Formula  Symmetry  Case  experimental value  Method  Calculated band-gap energy [eV]
tetragonal Al2CuCoRu2Ti2  P-4m2  P-4m2 atomic arrangement with 100% mixed pairs  -  r2SCAN  0.00
LiInSi2O6  C2/c  -  -  r2SCAN  4.58
trigonal RhNaKRbH6  P3m1  -  -  HSE06  4.45
orthorhombic BeSiN2  -  -  -  r2SCAN  5.80
huntite-type YGa3B4O12  R32  -  -  r2SCANh  6.61
β-TiAl2O5  -  +1% uniaxial deformation along [001]  -  vdW-DF-C09  3.11
B3 BeSe  -  -  band gap = 4.3 eV (adamantine, 300 K)  HSE06+D3  3.38
Ru5Ge  P2/m  +2% uniaxial strain along [010], other dimensions held  -  HISS  0.00
cubic Pd3GdB  Pm-3m  -  -  HISS  0.00
tetragonal Mg3BN3  P4/mmm  -  -  vdW-DF-cx  0.18
Ac2BiNiO6  C2/m  -  -  HSE06  0.00
orthorhombic ZnCd2S3  Cmc2_1  -  -  LDA  1.11
K2CuF4  I4/mmm  -  -  HSE06  2.82
tetragonal Cu2BaO2  I4_1/amd  -  -  DD-r2SCANH with spin-orbit coupling  2.93
tetragonal ZnRuHf2  P4/mmm  -  -  r2SCAN  0.00
orthorhombic MoO3  Pnma  -  optical gap = 3.1 eV (commercial sample, approximate, optical absorption edge)  HSE06  3.50
rhombohedral Nb2SnSe4  R-3m  treated as non-magnetic  -  r2SCAN+rVV10  0.00
rhombohedral Pt4Ti3  R-3  -  -  r2SCAN  0.00
orthorhombic Ca3TeSe2  Immm  -  -  an optimally tuned hybrid with spin-orbit coupling  3.08
monoclinic GaNi4Nb  C2/m  +2% (010) biaxial strain, out-of-plane dimension fixed  -  PBEsol  0.00
monoclinic PaIn2NaSe4  P2/m  -  -  HSE06  0.78
monoclinic ZrHfB  P2_1/m  P21/m atomic arrangement with 54% mixed pairs  -  PBEsol  0.00
monoclinic VFe2S3  P2_1/m  -  -  HSE06  0.89
rhombohedral ScY3La4Te8  R-3m  -  -  r2SCAN+rVV10  0.00